First-principles data

r2SCAN meta-GGA run on Sr4AlTaO8 (Cmmm), 300 K finished: frequency below which heat is carried in 100 nm grains (50%) = 90 cm-1, frequency below which heat is carried in 100 nm grains (90%) = 377 cm-1
r²SCAN+U run on MnNbO3 (P-1), at 600 K finished: frequency below which heat is carried in 100 nm grains (50%) = 84 cm-1, frequency below which heat is carried in 100 nm grains (90%) = 295 cm-1
r²SCAN+rVV10 run on BeSiSb2 (I-42d), 600 K finished: frequency below which heat is carried in 100 nm grains (50%) = 85 cm-1, frequency below which heat is carried in 100 nm grains (90%) = 119 cm-1
r²SCAN+U run on Bi2NiMnO6 (C2/c), at 600 K finished: frequency below which heat is carried in 100 nm grains (50%) = 52 cm-1, frequency below which heat is carried in 100 nm grains (90%) = 270 cm-1
r2SCAN meta-GGA run on YMoN3 (Cmcm), 600 K finished: frequency below which heat is carried in 100 nm grains (50%) = 112 cm-1, frequency below which heat is carried in 100 nm grains (90%) = 515 cm-1
r2SCAN meta-GGA run on CaZn2As2 (P-3m1), 300 K finished: frequency below which heat is carried in 100 nm grains (50%) = 68 cm-1, frequency below which heat is carried in 100 nm grains (90%) = 165 cm-1
r²SCAN+rVV10 run on Mo2Te3Se (P3m1), 600 K finished: frequency below which heat is carried in 100 nm grains (50%) = 64 cm-1, frequency below which heat is carried in 100 nm grains (90%) = 110 cm-1
r²SCAN+rVV10 run on Ba5In4Te4S7 (Imm2), 600 K finished: frequency below which heat is carried in 100 nm grains (50%) = 38 cm-1, frequency below which heat is carried in 100 nm grains (90%) = 99 cm-1
r²SCAN+U run on MgMnTeO6 (P-31c), at 300 K finished: frequency below which heat is carried in 100 nm grains (50%) = 115 cm-1, frequency below which heat is carried in 100 nm grains (90%) = 270 cm-1
r²SCAN+rVV10 run on SnGeTe3 (P-31m), 300 K finished: frequency below which heat is carried in 100 nm grains (50%) = 35 cm-1, frequency below which heat is carried in 100 nm grains (90%) = 73 cm-1
r2SCAN meta-GGA run on zircon-type SmAsO4, 600 K finished: frequency below which heat is carried in 100 nm grains (50%) = 76 cm-1, frequency below which heat is carried in 100 nm grains (90%) = 244 cm-1
r2SCAN meta-GGA run on Al3CrS6 (R3), 300 K finished: frequency below which heat is carried in 100 nm grains (50%) = 102 cm-1, frequency below which heat is carried in 100 nm grains (90%) = 247 cm-1